monoclinic Ga₂In₅Mg₁₂ in #12 by DFT (r2SCAN) => electric field gradient V_zz at Ga 5.01 ×10²¹ V/m², quadrupole asymmetry parameter for gallium 0.22, magnitude of the Ga quadrupole coupling constant 20.7 MHz, highest Ga NQR frequency 10.4 MHz
trigonal CsF₆ScSn in #143 by DFT (r2SCAN) => electric field gradient V_zz at Cs -4.03 ×10²¹ V/m², quadrupole asymmetry parameter for cesium 0.00, magnitude of the Cs quadrupole coupling constant 0.334 MHz, highest Cs NQR frequency 0.072 MHz, electric field gradient V_zz at Sc 3.05 ×10²¹ V/m², quadrupole asymmetry parameter for scandium 0.00
Li3FeN2 in Ibam by DFT (r2SCAN) => electric field gradient V_zz at Fe -4.08 ×10²¹ V/m², quadrupole asymmetry parameter for iron 0.03, electric field gradient V_zz at N -1.97 ×10²¹ V/m², quadrupole asymmetry parameter for nitrogen 0.23, magnitude of the N quadrupole coupling constant 0.973 MHz, highest N NQR frequency 0.786 MHz
orthorhombic CuMg₃Pt₂ in #65 by DFT (r2SCAN) => electric field gradient V_zz at Cu 3.29 ×10²¹ V/m², quadrupole asymmetry parameter for copper 0.08, magnitude of the Cu quadrupole coupling constant 17.5 MHz, highest Cu NQR frequency 8.77 MHz
hexagonal Cu₂In₃La₃Rh in #189 by DFT (r2SCAN) => electric field gradient V_zz at Cu 5.99 ×10²¹ V/m², quadrupole asymmetry parameter for copper 0.00, magnitude of the Cu quadrupole coupling constant 31.9 MHz, highest Cu NQR frequency 15.9 MHz, electric field gradient V_zz at In -4.84 ×10²¹ V/m², quadrupole asymmetry parameter for indium 0.67
trigonal H₄Mg₃O₉Si₂ in #157 by r2SCAN+rVV10 => electric field gradient V_zz at Mg 0.65 ×10²¹ V/m², quadrupole asymmetry parameter for magnesium 0.56, magnitude of the Mg quadrupole coupling constant 3.12 MHz, highest Mg NQR frequency 0.887 MHz, electric field gradient V_zz at Si -2.04 ×10²¹ V/m², quadrupole asymmetry parameter for silicon 0.00
triclinic C₁₀H₁₉N₂O₅P in #2 by r2SCAN+rVV10 => electric field gradient V_zz at P -3.19 ×10²¹ V/m², quadrupole asymmetry parameter for phosphorus 0.62
NiCoSe4 in P21/c by DFT (r2SCAN) => electric field gradient V_zz at Ni -1.47 ×10²¹ V/m², quadrupole asymmetry parameter for nickel 0.41, magnitude of the Ni quadrupole coupling constant 5.77 MHz, highest Ni NQR frequency 2.97 MHz, electric field gradient V_zz at Co -2.06 ×10²¹ V/m², quadrupole asymmetry parameter for cobalt 0.52
tetragonal Mn₂Pt₉W in #123 by DFT (r2SCAN) => electric field gradient V_zz at W 2.55 ×10²¹ V/m², quadrupole asymmetry parameter for tungsten 0.00, electric field gradient V_zz at Mn 0.57 ×10²¹ V/m², quadrupole asymmetry parameter for manganese 0.00, magnitude of the Mn quadrupole coupling constant 4.55 MHz, highest Mn NQR frequency 1.36 MHz
tetragonal AgCSc₃ in #140 by DFT (r2SCAN) => electric field gradient V_zz at Ag -0.36 ×10²¹ V/m², quadrupole asymmetry parameter for silver 0.00, electric field gradient V_zz at C 0.02 ×10²¹ V/m²
monoclinic Cr₂Se₆Tl₂V in #12 by DFT (r2SCAN) => electric field gradient V_zz at V -6.84 ×10²¹ V/m², quadrupole asymmetry parameter for vanadium 0.14, magnitude of the V quadrupole coupling constant 8.60 MHz, highest V NQR frequency 1.84 MHz
tetragonal Ba₂GaIn₄Sn₃ in #115 by DFT (r2SCAN) => electric field gradient V_zz at Ba 0.43 ×10²¹ V/m², quadrupole asymmetry parameter for barium 0.26, magnitude of the Ba quadrupole coupling constant 2.43 MHz, highest Ba NQR frequency 1.23 MHz, electric field gradient V_zz at Ga -5.70 ×10²¹ V/m², quadrupole asymmetry parameter for gallium 0.00
monoclinic Ge₃Pd₄Si in #6 by DFT (r2SCAN) => electric field gradient V_zz at Si -2.61 ×10²¹ V/m², quadrupole asymmetry parameter for silicon 0.47
PbMgF4 in Cmc21 by DFT (r2SCAN) => electric field gradient V_zz at Pb 14.8 ×10²¹ V/m², quadrupole asymmetry parameter for lead 0.08, electric field gradient V_zz at Mg 0.31 ×10²¹ V/m², quadrupole asymmetry parameter for magnesium 0.22, magnitude of the Mg quadrupole coupling constant 1.51 MHz, highest Mg NQR frequency 0.449 MHz
tetragonal CeFeSi in #129 by DFT (r2SCAN) => electric field gradient V_zz at Fe -0.49 ×10²¹ V/m², quadrupole asymmetry parameter for iron 0.51, electric field gradient V_zz at Si 0.53 ×10²¹ V/m², quadrupole asymmetry parameter for silicon 0.29
tetragonal CuGeNb in #129 by DFT (r2SCAN) => electric field gradient V_zz at Nb -2.03 ×10²¹ V/m², quadrupole asymmetry parameter for niobium 0.00, magnitude of the Nb quadrupole coupling constant 15.7 MHz, highest Nb NQR frequency 2.62 MHz, electric field gradient V_zz at Cu 1.02 ×10²¹ V/m², quadrupole asymmetry parameter for copper 0.00
tetragonal Co₂PdTa₂ in #127 by DFT (r2SCAN) => electric field gradient V_zz at Ta 14.4 ×10²¹ V/m², quadrupole asymmetry parameter for tantalum 0.44, magnitude of the Ta quadrupole coupling constant 1102 MHz, highest Ta NQR frequency 231 MHz, electric field gradient V_zz at Co 8.01 ×10²¹ V/m², quadrupole asymmetry parameter for cobalt 0.05
rhombohedral HfSn₄V₆ in #166 by DFT (r2SCAN) => electric field gradient V_zz at Hf -13.0 ×10²¹ V/m², quadrupole asymmetry parameter for hafnium 0.01, magnitude of the Hf quadrupole coupling constant 1060 MHz, highest Hf NQR frequency 227 MHz, electric field gradient V_zz at V -5.52 ×10²¹ V/m², quadrupole asymmetry parameter for vanadium 0.28
tetragonal CoFeHfSc in #99 by DFT (r2SCAN) => electric field gradient V_zz at Sc -0.06 ×10²¹ V/m², quadrupole asymmetry parameter for scandium 0.00, magnitude of the Sc quadrupole coupling constant 0.330 MHz, highest Sc NQR frequency 0.071 MHz, electric field gradient V_zz at Hf 7.08 ×10²¹ V/m², quadrupole asymmetry parameter for hafnium 0.00
LiFeP2O7 in C2 by r2SCAN+U => electric field gradient V_zz at Li 0.191 ×10²¹ V/m², quadrupole asymmetry parameter for lithium 0.67, magnitude of the Li quadrupole coupling constant 0.185 MHz, highest Li NQR frequency 0.099 MHz, electric field gradient V_zz at Fe 2.60 ×10²¹ V/m², quadrupole asymmetry parameter for iron 0.23
trigonal NiO₆SnTe in #163 by r2SCAN+U => electric field gradient V_zz at Ni -0.088 ×10²¹ V/m², quadrupole asymmetry parameter for nickel 0.00, magnitude of the Ni quadrupole coupling constant 0.345 MHz, highest Ni NQR frequency 0.172 MHz, electric field gradient V_zz at Sn -0.60 ×10²¹ V/m², quadrupole asymmetry parameter for tin 0.00
tetragonal Al₂MnRh₃ in #123 by DFT (r2SCAN) => electric field gradient V_zz at Mn 0.57 ×10²¹ V/m², quadrupole asymmetry parameter for manganese 0.00, magnitude of the Mn quadrupole coupling constant 4.56 MHz, highest Mn NQR frequency 1.37 MHz, electric field gradient V_zz at Al -0.17 ×10²¹ V/m², quadrupole asymmetry parameter for aluminum 0.00
orthorhombic O₁₂P₄Sn in #60 by DFT (r2SCAN) => electric field gradient V_zz at Sn -5.81 ×10²¹ V/m², quadrupole asymmetry parameter for tin 0.83
rhombohedral AgAlBaMg in #160 by DFT (r2SCAN) => electric field gradient V_zz at Ba -12.8 ×10²¹ V/m², quadrupole asymmetry parameter for barium 0.00, magnitude of the Ba quadrupole coupling constant 73.1 MHz, highest Ba NQR frequency 36.6 MHz, electric field gradient V_zz at Mg 2.90 ×10²¹ V/m², quadrupole asymmetry parameter for magnesium 0.00